Calculated properties

We ran TASK on FeSe₄ [C2/m] (on the lattice of RuSe4) and found that its calculated band gap is 0.00 eV.
When PtCrSbO₆ [P4₂nm] is calculated with r2SCAN+U, the electrons per atom (filled shells, Sb 5p) is 1.0, the band centre from the valence band top (filled shells, Sb 5p) is -6.04 eV, the electrons per atom (filled shells, O 2p) is 5.0 and the band centre from the valence band top (filled shells, O 2p) is -4.05 eV.
When Cs₃PrNd₂Te₆ [C2/m] is calculated with r2SCAN+rVV10 (remark: 4f levels left out), the energy above hull is 0.0 meV/atom, the density is 5.34 g/cm³ and the formation energy with spin-orbit coupling is -1.673 eV/atom.
When Au₂B₂SeS₃ [C2] is calculated with r2SCAN+SOC, the valence spin splitting is 190 meV, the conduction spin splitting is 10 meV and the conduction spin splitting coefficient α is 0.38 eV Å.
When Li₈PbSn₂ [R3̄m] is calculated with r²SCAN, the nearest neighbours (Li–Li) is 2.80 Å, the nearest neighbours (Li–Pb) is 2.81 Å and the nearest neighbours (Sn–Sn) is 2.87 Å.
We ran r2SCAN with HSE06 band edges on a N_O center in Cu₂O [Pn3̄m] (in the growth that favours it most) and found that its formation energy with Fermi level in mid gap is 2.20 eV.
We ran r2SCAN+rVV10 on C₂₄H₁₈CuN₂O₈ [P1̄] and found that its nearest neighbours (H–O) is 1.00 Å, its nearest neighbours (H–C) is 1.08 Å, its nearest neighbours (C–O) is 1.27 Å, its nearest neighbours (N–C) is 1.34 Å, its nearest neighbours (C–C) is 1.38 Å and its nearest neighbours (N–Cu) is 1.97 Å.
When Rh on Mg's site in amorphous MgAl2O4 is calculated with HSE (remark: this method missed its lab check; a learned potential made the glass), the standard deviation over sites of the vertical level above valence band (charge +2 to +1) is 0.37 eV, the standard deviation over sites of the vertical level above valence band (charge +1 to 0) is 0.38 eV, the standard deviation over sites of the vertical level above valence band (charge 0 to +1) is 0.25 eV and the standard deviation over sites of the vertical level above valence band (charge -1 to 0) is 0.35 eV.
We ran r²SCAN on Zr₅Ru₆In [Immm] and found that its interband ε2 (0.5 eV) is 25, its interband ε2 (0.75 eV) is 23, its interband ε2 (1 eV) is 24, its interband ε2 (1.25 eV) is 29, its interband ε2 (1.5 eV) is 28 and its interband ε2 (2 eV) is 23.
When Cu3S2 [R3m] is calculated with GGA-PBEsol, the formation energy is -0.18 eV/atom.
When a neutral Scᵢ center in Sc₅In₂Al [I4/mmm] (32-atom cell) is calculated with GGA-PBEsol, the density of states within about 0.4 eV of the Fermi level is 1.138 states/eV per atom.
We ran r²SCAN on Cs₄AuSe [I4₁/amd] and found that its volume is 52.1 Å³/atom.
We ran WC on the (11-20) surface of InSbTe2 [R3m] (10.7 Å film) (remark: doubtful: it includes the strain energy of another functional's geometry) and found that its surface energy is 0.36 J/m2.
When HoCoC2 [Amm2] is calculated with r²SCAN, the resistivity rise at 300 K is 0.45 % per K, the resistivity at 77 K is 4.8 μΩ cm, the resistivity of 8nm wire along best of three axes at 300 K is 66 μΩ cm, the current weighted mean free path at 300 K is 5.3 nm, the Drude lifetime at 300 K is 19 fs and the electronic thermal conductivity by Wiedemann Franz at 300 K is 13 W/(m K).
We ran LAK on VPtAl [P6₃/mmc] and found that its formation energy is -0.77 eV/atom.
When BaCuMgTe₃ [Cmcm] is calculated with r2SCAN+rVV10, the field gradient Vzz (Ba) is 2.38 ×10²¹ V/m², the field gradient's asymmetry (Ba) is 0.57, the quadrupole coupling size (Ba) is 13.6 MHz, the highest NQR line (Ba) is 7.15 MHz, the field gradient Vzz (Cu) is 0.91 ×10²¹ V/m² and the field gradient's asymmetry (Cu) is 0.02.